First-principles data

LaInSi2 in P-3m1 by r2SCAN+SOC → cell volume V (Z = 2) 190.0 Å³
Zn₄Sn₄Te₃Se₅ in Cmm2 by r2SCAN+rVV10 → cell volume (32 atoms) 906.8 Å³
Mg3Rh4Zn in R-3m by r2SCAN → volume of the conventional unit cell (hexagonal axes) 343.9 Å³, number of atoms in the cell 24
Al₃GaP₂As₂ in Cmm2 by PBEsol → conventional cell volume 344.8 Å³, number of formula units Z 2